Simulation summary

Formula, Symmetry, Method, Computed electronic band gap [eV]
Rb2KCu3Cl6 (rubidium potassium copper chloride), C2/m, HSE06, 4.76
Sn2Si4GeC, Pm, HSE06, 0.00